DFT results

| compound | symmetry | method | remark | result |
|---|---|---|---|---|
| Mn5FeSi2 | Amm2 | PBEsol | doubtful: it relaxed to a cell whose proportions differ from the given one's by over 8%; another spin order may be lower | magnetic moment 8.60 μB per formula unit |
| CoFe6Mn | No. 139 | LDA | another spin order may be lower | net moment per formula unit 16.33 μB |
| PuLaCl6 | No. 174 | r2SCAN+U | - | net moment per formula unit 5.00 μB |
| PtNi2Fe | No. 63 | r²SCAN | - | magnetic moment per formula unit 5.22 μB |
| PtBaSe | No. 63 | HSE06 | - | total magnetic moment 0.00 μB per formula unit |
| CaCNi3 | No. 221 | WC | - | magnetic moment per formula unit 0.00 μB |
| Ti2MnP2O10 | No. 43 | r²SCAN | another spin order may be lower | total spin moment 5.00 μB/formula unit |
| Na2MnSiSe4 | P-4 | mBEEF | - | magnetic moment 0.00 μB per formula unit |
| BiOF (bismuth oxyfluoride) | No. 189 | r²SCAN | - | total moment μ_tot 0.00 μB per formula unit |
| Cr3Si-type AlMo3 | - | r²SCAN | - | magnetic moment 0.00 μB/formula unit |
| SrCrO3 (strontium chromite) | No. 11 | r2SCAN+U | - | total magnetic moment per formula unit 0.00 μB |
| BaCu2GeS4 | P3121 | HSE06 | - | magnetic moment 0.00 μB/formula unit |
| NbSrKO4 | No. 2 | r²SCAN | - | magnetic moment 0.00 μB per formula unit |
| Na4O3 | No. 53 | PBE | - | total magnetic moment per formula unit 0.00 μB |
| EuCe2O4 | No. 227 | r²SCAN | - | total magnetic moment 9.00 μB per formula unit |
| Co6BSnPb | No. 129 | mTASK | another spin order may be lower | total spin moment 9.21 μB/formula unit |